Task: estimate the r2SCAN result for Co7RhNi2 [P3m1].
Answer: unit cell volume 110.9 Å³ and number of formula units Z 1

Q: What does r2SCAN+rVV10 give for SrI2 [Fd-3m]?
A: The unit cell volume (Z = 16) is 2263 Å³.

Q: What does LDA give for ordered In0.5Al0.5P0.5Sb0.5 [Pmc21]?
A: The unit cell volume (8 atoms) is 210.3 Å³ and the volume per atom is 26.28 Å³.

Task: estimate the AM05 result for CsCl-type CoGa.
Answer: unit cell volume 22.83 Å³, number of formula units Z 1 and volume per atom 11.42 Å³

Task: estimate the SevenNet-l3i5 (machine-learned potential) result for ordered Hf0.25Zr0.75S2 [Amm2].
Answer: unit cell volume 508.3 Å³ and number of atoms in the cell 24

Q: What does vdW-DF3-opt2 give for ordered Hf0.5Zr0.5TaSi [Fmm2]?
A: The unit cell volume is 411.5 Å³ and the number of atoms in the cell is 24.

Q: What does r2SCAN+rVV10 give for BaAgCuSe2 [Cmme]?
A: The unit cell volume (Z = 4) is 478.6 Å³ and the volume per atom is 23.93 Å³.

Q: What does GFN1-xTB (tight binding) give for CuPt-ordered Ga2PAs [R3m]?
A: The unit cell volume (hexagonal axes) is 277.9 Å³ and the number of formula units Z is 3.